First-principles data

| Formula | Space group | Theory | Result |
|---|---|---|---|
| K₆CdPb₈ | No. 12 | r2SCAN | Fermi-level DOS including spin-orbit effects 0.06 per eV per atom |
| HfCoPt₂ | No. 139 | r2SCAN | Fermi-level DOS including spin-orbit effects 0.43 per eV per atom; cohesive energy with SOC 6.07 eV per atom |
| Au₃Sn₅Sb | No. 10 | r2SCAN | Fermi-level DOS including spin-orbit effects 0.31 per eV per atom |
| CsHg(SO₄)₂ | No. 147 | r2SCAN | Fermi-level DOS including spin-orbit effects 0.41 per eV per atom |
| Ca2NiSbO6 | P21/m | r²SCAN+U | Fermi-level DOS including spin-orbit effects 0.05 per eV per atom |
| Y₆PtP₂S₃ | No. 12 | r2SCAN | Fermi-level DOS including spin-orbit effects 0.50 per eV per atom; cohesive energy with SOC 5.75 eV per atom |
| Pd2Au2In3 | Cmmm | r2SCAN | Fermi-level DOS including spin-orbit effects 0.33 per eV per atom |
| Hf4MnIr2 | R-3m | r2SCAN | Fermi-level DOS including spin-orbit effects 0.56 per eV per atom; cohesive energy with SOC 6.40 eV per atom |
| CaIrPtGe₂ | No. 129 | r2SCAN | Fermi-level DOS including spin-orbit effects 0.37 per eV per atom |
| Ba₄Au₉Al₁₃ | No. 187 | r2SCAN | Fermi-level DOS including spin-orbit effects 0.38 per eV per atom |
| Pr₂ErIn₃Te₆ | No. 12 | r²SCAN+rVV10 | Fermi-level DOS including spin-orbit effects 0.02 per eV per atom |
| NbPt₈ | No. 139 | r2SCAN | Fermi-level DOS including spin-orbit effects 0.87 per eV per atom; cohesive energy with SOC 5.67 eV per atom |
| IrPtZn₅ | No. 123 | r2SCAN | Fermi-level DOS including spin-orbit effects 0.28 per eV per atom; cohesive energy with SOC 2.96 eV per atom |
| TaWMo₂ | No. 123 | r2SCAN | Fermi-level DOS including spin-orbit effects 0.43 per eV per atom |
| Sb3TeS6 | P21/m | r²SCAN+rVV10 | Fermi-level DOS including spin-orbit effects 0.05 per eV per atom |
| La₆AuN | No. 148 | r2SCAN | Fermi-level DOS including spin-orbit effects 0.74 per eV per atom |
| AgSbBrCl₆ | No. 5 | r²SCAN+rVV10 | Fermi-level DOS including spin-orbit effects 0.20 per eV per atom |
| TaNb₂Se₆ | No. 12 | r²SCAN+rVV10 | Fermi-level DOS including spin-orbit effects 0.44 per eV per atom |
| Ba₂Pt₂Zn | No. 71 | r2SCAN | Fermi-level DOS including spin-orbit effects 0.54 per eV per atom |
| SrIn₆Sn₄ | No. 187 | r2SCAN | Fermi-level DOS including spin-orbit effects 0.49 per eV per atom |
| TlNiPtO₄ | No. 74 | r²SCAN+U | Fermi-level DOS including spin-orbit effects 0.23 per eV per atom |
| Hf2Rh9Sn | P4/mmm | r2SCAN | Fermi-level DOS including spin-orbit effects 0.75 per eV per atom |
| Zr4MnIr3 | I4/mmm | r2SCAN | Fermi-level DOS including spin-orbit effects 0.85 per eV per atom; cohesive energy with SOC 6.27 eV per atom |
| Ta₃CoRu₂ | No. 65 | r2SCAN | Fermi-level DOS including spin-orbit effects 0.72 per eV per atom; cohesive energy with SOC 6.87 eV per atom |
| Nb₂PtSe₄S₂ | No. 12 | r²SCAN+rVV10 | Fermi-level DOS including spin-orbit effects 0.16 per eV per atom |
| Y₅Pt₂Au | No. 140 | r2SCAN | Fermi-level DOS including spin-orbit effects 0.86 per eV per atom |
| La₂Pd₄AuAs₃ | No. 115 | r2SCAN | Fermi-level DOS including spin-orbit effects 0.46 per eV per atom |
| La2Te5 | Cmcm | r²SCAN+rVV10 | Fermi-level DOS including spin-orbit effects 0.18 per eV per atom |
| La2Ir7Al12 | P-6 | r2SCAN | Fermi-level DOS including spin-orbit effects 0.19 per eV per atom; cohesive energy with SOC 5.47 eV per atom |
| Pd₂PtSe₄ | No. 74 | r2SCAN | Fermi-level DOS including spin-orbit effects 0.34 per eV per atom |
| ScTaPd14 | P4/mmm | r2SCAN | Fermi-level DOS including spin-orbit effects 0.89 per eV per atom |
| MgHf₂Ga₂ | No. 127 | r2SCAN | Fermi-level DOS including spin-orbit effects 0.33 per eV per atom |